{"formula": "Fe6 Ni1 Pd5", "sg": "#71", "xc": "DFT-PBEsol", "unit cell volume [Å³]": 307.4, "number of formula units Z": 2}